Simulation summary

formula, symmetry, theory, elastic constant C11 [GPa], elastic constant C12 [GPa], elastic constant C13 [GPa], elastic constant C22 [GPa], elastic constant C23 [GPa], elastic constant C33 [GPa]
CaPtGe, Imm2, r2SCAN, 184, 53.4, 102, 123, 54.1, 164